{"compound": "Cr₄FeMgO₈", "space_group": "Cm, #8", "method": "r2SCAN+U and HSE06", "static relative permittivity": 11.3}